First-principles data

We ran r2SCAN on Sc$_{2}$RuPd (space group P4/mmm) and found that its frequency of the lowest Γ-point optical mode (negative values denote imaginary frequencies) is 129.8 cm-1.
We ran r2SCAN+rVV10 on GeBi$_{2}$Se$_{4}$ (space group R3m) and found that its frequency of the lowest Γ-point optical mode (negative values denote imaginary frequencies) is 33.93 cm-1.
We ran HSE06 on MgYPt$_{2}$ (space group P4/mmm) and found that its frequency of the lowest Γ-point optical mode (negative values denote imaginary frequencies) is 97.08 cm-1.
We ran PBEsol on YScAlN$_{3}$ (space group P3m1) (-0.8% uniaxial deformation along [1$\bar{1}$00]) and found that its frequency of the lowest Γ-point optical mode (negative values denote imaginary frequencies) is 145.4 cm-1, its directionally averaged lattice thermal conductivity κ$_{L}$ at 300 K is 8.572 W/m-K, its κ$_{ph}$(300 K) perpendicular to the c axis is 8.893 W/m-K, its lattice thermal conductivity parallel to c (300 K) is 7.932 W/m-K and its average κ$_{L}$ at 300 K (isotopically pure) is 8.573 W/m-K.
When SrRhF6 (space group R-3) is calculated with SevenNet-l3i5 (machine-learned potential), the frequency of the lowest Γ-point optical mode (negative values denote imaginary frequencies) is 93.76 cm-1.
We ran HSE06 on Sn$_{6}$SiO$_{8}$ (space group F$\bar{4}$3m) (P = 2.5 GPa) and found that its frequency of the lowest Γ-point optical mode (negative values denote imaginary frequencies) is -80.92 cm-1.
We ran HSE06 on Al$_{4}$CO$_{4}$ (space group Cmc2$_{1}$) and found that its frequency of the lowest Γ-point optical mode (negative values denote imaginary frequencies) is 158.7 cm-1.
When FeIr$_{8}$ (space group I4/mmm) is calculated with PET-OMat-S (machine-learned potential), the frequency of the lowest Γ-point optical mode (negative values denote imaginary frequencies) is 111.0 cm-1.
We ran r2SCAN on LaSc$_{2}$AlN$_{4}$ (space group Pmmm) (constrained to the YSc$_{2}$AlN$_{4}$ lattice) and found that its frequency of the lowest Γ-point optical mode (negative values denote imaginary frequencies) is -471.4 cm-1.
When L10 AuCu (space group P4/mmm) (-2% uniaxial deformation along [100]) is calculated with PET-OMAD-S (machine-learned potential), the frequency of the lowest Γ-point optical mode (negative values denote imaginary frequencies) is 138.0 cm-1.
When CrRh (space group Pmma) is calculated with HSE06, the frequency of the lowest Γ-point optical mode (negative values denote imaginary frequencies) is -230.7 cm-1.
We ran r2SCAN+D3(BJ) on TiS2 (space group P63mc) (+2.4% biaxial strain in the (0001) plane) and found that its frequency of the lowest Γ-point optical mode (negative values denote imaginary frequencies) is 28.64 cm-1.
When Si$_{5}$C (space group P3m1) (+1.6% biaxial strain parallel to (0001), zero out-of-plane strain) is calculated with HSE06, the frequency of the lowest Γ-point optical mode (negative values denote imaginary frequencies) is 111.1 cm-1.
When HfAs2O6F2 (space group P-3m1) is calculated with rVV10, the frequency of the lowest Γ-point optical mode (negative values denote imaginary frequencies) is -45.79 cm-1.
When V$_{2}$BC (space group Amm2) is calculated with HSE06, the frequency of the lowest Γ-point optical mode (negative values denote imaginary frequencies) is 272.2 cm-1.
When SnZnS$_{2}$ (space group P$\bar{3}$m1) is calculated with PBEsol, the frequency of the lowest Γ-point optical mode (negative values denote imaginary frequencies) is -52.96 cm-1.